Computed values

| compound | space group | method | formation enthalpy [eV per atom] |
|---|---|---|---|
| Al3Sr | P6_3/mmc | r2SCAN | -0.23 |
| Ag2MgCa3 | P4/mmm | r2SCAN | -0.21 |